Computed values

AlGaTeS (P3m1, No. 156) was studied in r2SCAN and r2SCAN+rVV10, where its static k value equals 8.9.
Y2GeO5 (Pnma, No. 62) was studied in r2SCAN, where its static k value equals 12.8.
Within r2SCAN, Mg3CaSe4 (Cm, No. 8) is found to have a static k value of 6.8.
Within PBEsol, InNa2AsI6 (R3, No. 146) (remark: doubtful) is found to have a static k value of 28.2.
BaCo2F6 (P-31m) was studied in r2SCAN+U and HSE06, where its static k value equals 7.4.
Within r2SCAN, Li2CsI3 (P-4m2) (at 4 GPa) is found to have a static k value of 4.9.
NiNa4TeO6 (P-1, No. 2) was studied in r2SCAN+U and HSE06, where its static k value equals 10.2.
Within r2SCAN, HfGe2O6 (C2/c) is found to have a static k value of 8.2.
Within r2SCAN and r2SCAN+rVV10, Mo2SeS3 (P-6m2) is found to have a static k value of 12.3.
Zn2Na2Si2O7 (Ama2, No. 40) was studied in r2SCANh, where its static k value equals 6.8.
Within r2SCAN and r2SCAN+rVV10, InMg2AgSe4 (Cm, No. 8) is found to have a static k value of 9.0.
monoclinic NiP2 was studied in r2SCAN, where its static k value equals 24.0.
Within PBEsol, MgHfF6 (Fm-3m) is found to have a static k value of 5.2.
Within PBEsol, K3GeSe3 (C2/m, No. 12) ((010) biaxial strain, ε = -3.6%) is found to have a static k value of 8.9.
Experiment gives Hf0.5Zr0.5O2 (alloy, Pca21) a static permittivity of 36 (10 nm film, 1 kHz, zero bias, oxygen-rich (10 s ozone dose), ferroelectric, small-signal capacitance). HfZrO4 (Pc) (-1% biaxial strain in the (001) plane) was studied in r2SCAN, where its static k value equals 22.7.
Experiment gives Ca(In0.5Nb0.5)O3 (alloy, perovskite) a static permittivity of 30 (ceramic, microwave frequency). NbInCa2O6 (P2_1/c, No. 14) was studied in r2SCAN, where its static k value equals 26.8.
Measurements on MgTe (β, wurtzite, P63mc) find a static permittivity of 6.1. MgTe (F-43m) was studied in PBEsol, where its static k value equals 7.9.
BeLiBO3 (P-1, No. 2) was studied in r2SCAN, where its static k value equals 5.8.
Cs2TiGe3O9 (P63/m) was studied in r2SCAN, where its static k value equals 11.8.
Within r2SCAN and r2SCAN+rVV10, CaAl2Si2-type Mg2BaAs2 is found to have a static k value of 14.2.
Within r2SCAN+U and HSE06, NiAg3F6 (P2_1/c, No. 14) is found to have a static k value of 8.0.
Within r2SCAN, Pr2O2Te (I4/mmm, No. 139) is found to have a static k value of 19.9.
Within r2SCAN, PtK2F6 (P-3m1, No. 164) is found to have a static k value of 6.0.
Within PBEsol, Bi2Sb4O8BrCl (I4/mmm, No. 139) is found to have a static k value of 56.5.
Within HSE06, Pa2CuAgN4 (P-6m2, No. 187) is found to have a static k value of 16.7.
Within PBEsol, RbCsAg2Au2P2 (C2) (remark: doubtful) is found to have a static k value of 15.2.
Sr6CeO8 (Fm-3m) was studied in HSE06, where its static k value equals 14.4.
Within r2SCAN+rVV10 and HSE06, GdNaSe2 (R-3m, No. 166) is found to have a static k value of 12.9.
Within r2SCAN, Sn3Si2GeN8 (Cm, No. 8) (pressure: 2.5 GPa) is found to have a static k value of 19.8.
WCs2Se4 (Pnma, No. 62) was studied in r2SCAN and r2SCAN+rVV10, where its static k value equals 6.8.
Within r2SCAN+U and HSE06, BiMnB2O6 (P-1, No. 2) is found to have a static k value of 18.3.
Within r2SCAN, AgBTe2 (Cc) (at 4 GPa) (remark: doubtful: it relaxed to a cell whose proportions differ from the given one's by over 8%) is found to have a static k value of 13.5.